compound & symmetry & theory & result \\
\hline
Pd$_7$SnBi$_2$As$_2$ & I4/mmm, no. 139 & DFT-r2SCAN & arsenic 4p density of states at the Fermi energy per eV per arsenic atom 0.40 \\
YAu$_5$ & F$\bar{4}$3m, no. 216 & DFT-r2SCAN & yttrium 4d density of states at the Fermi energy per eV per yttrium atom 1.05; gold 5d density of states at the Fermi energy per eV per gold atom 0.12 \\
titanium monofluoride & R$\bar{3}$m, no. 166 & r2SCAN+U+rVV10 & titanium 3d density of states at the Fermi energy per eV per titanium atom 0.27; fluorine 2p density of states at the Fermi energy per eV per fluorine atom 0.009 \\
Zr$_2$Se$_2$S & Immm, no. 71 & DFT-r2SCAN & zirconium 4d density of states at the Fermi energy per eV per zirconium atom 0.86; selenium 4p density of states at the Fermi energy per eV per selenium atom 0.10; sulfur 3p density of states at the Fermi energy per eV per sulfur atom 0.096 \\
Au$_2$NiAl & P4mm, no. 99 & DFT-r2SCAN & gold 5d density of states at the Fermi energy per eV per gold atom 0.080; nickel 3d density of states at the Fermi energy per eV per nickel atom 0.51; aluminum 3p density of states at the Fermi energy per eV per aluminum atom 0.24 \\
Fe$_{11}$Si$_5$ & Pm$\bar{3}$m, no. 221 & DFT-r2SCAN & iron 3d density of states at the Fermi energy per eV per iron atom 0.68; silicon 3p density of states at the Fermi energy per eV per silicon atom 0.092 \\
SrLa$_2$Bi$_2$ & P4/mbm, no. 127 & r2SCAN+rVV10 & strontium 4d density of states at the Fermi energy per eV per strontium atom 0.24; lanthanum 5d density of states at the Fermi energy per eV per lanthanum atom 0.43; lanthanum 4f density of states at the Fermi energy per eV per lanthanum atom 0.041; bismuth 6s density of states at the Fermi energy per eV per bismuth atom 0.004; bismuth 6p density of states at the Fermi energy per eV per bismuth atom 0.048 \\
HfCuGe & I4/mmm, no. 139 & DFT-r2SCAN & hafnium 5d density of states at the Fermi energy per eV per hafnium atom 0.44; copper 3d density of states at the Fermi energy per eV per copper atom 0.082; germanium 4s density of states at the Fermi energy per eV per germanium atom 0.011; germanium 4p density of states at the Fermi energy per eV per germanium atom 0.11 \\